Simulation summary

* ordered CaTe₀.₅Se₀.₅ (P4/mmm, tetragonal): r2SCAN+rVV10 calculated direct band gap with SOC 1.85 eV